Calculated properties

[r²SCAN-L] Al₄AgCaGe₂ (R3̄m, No. 166) (remark: doubtful: it includes the strain energy of another functional's geometry): ΔHf = -0.27 eV/atom